| compound | functional | valence band offset (film relative to the substrate) [eV] | conduction band offset (film relative to the substrate) [eV] |
|---|---|---|---|
| R-3m CuAlO2(01-12) on F-43m AgI(100) | r²SCAN+rVV10 with HSE06 band edges | -0.441 | 0.780 |